| Formula | Space group | Functional | Vzz(Tl) [×10²¹ V/m²] | EFG asymmetry (Tl) |
|---|---|---|---|---|
| monoclinic C7H5N4Tl | C2/c, monoclinic | r2SCAN+rVV10 | 8.29 | 0.27 |